Simulation summary

Crystal & Space group & Functional & Remark & Result \\
\hline
As2TlO4F & C2/m & SevenNet-0 (machine-learned potential) & doubtful: it relaxed to a cell whose proportions differ from the given one's by over 8% & cell volume V (16 atoms) 227.1 Å³ \\
wurtzite CdTe & - & PET-OMat-S+D3(BJ) (machine-learned potential) & - & cell volume V (4 atoms) 138.9 Å³ \\
AgCd2AlS4 & I-42m & r2SCAN meta-GGA & - & cell volume V (Z = 2) 372.2 Å³ \\
P2PbSi & R3m & DFT-LDA & - & cell volume V (hexagonal axes, 12 atoms) 300.3 Å³ \\
ClS3Tl & R3m & GGA-PBEsol & - & cell volume V (hexagonal axes) 412.9 Å³; number of formula units Z 3 \\
GaMgN4ScSn & Pm & r2SCAN meta-GGA & - & cell volume V 107.0 Å³; number of atoms in the cell 8 \\
CGe5 & P3m1 & PET-OMat-S (machine-learned potential) & - & cell volume V 119.2 Å³; number of atoms in the cell 6 \\
As2InP4Se12Tl & P1 & GGA-PBEsol & - & cell volume V 507.4 Å³; number of formula units Z 1 \\
vacancy-ordered double perovskite Cl6K2Pd & - & vdW-DF-cx & - & cell volume V 910.4 Å³; number of formula units Z 4 \\
marcasite-type As2Ru & - & SevenNet-l3i5 (machine-learned potential) & - & cell volume V (6 atoms) 103.5 Å³; volume per atom 17.25 Å³ \\
rock-salt CaSe & Fm-3m & r2SCAN meta-GGA & - & cell volume V (8 atoms) 209.0 Å³ \\
davemaoite (CaO3Si) & Pm-3m & DFT-LDA & - & cell volume V (5 atoms) 44.20 Å³ \\